Cd2OS (Cmc2_1), V_Cd (q = 0) (4-fold site), 32-atom host supercell, chemical potentials taken from the elemental phases
functional: revTPSS
remark: doubtful: it includes the strain energy of another functional's geometry
defect formation energy: 3.7 eV

LaPd5 intermetallic (P6/mmm), V_Pd (q = 0), 2c position, (x, y, z) = (1/3, 2/3, 0), palladium-rich regime
functional: r²SCAN
defect formation energy: 0.9 eV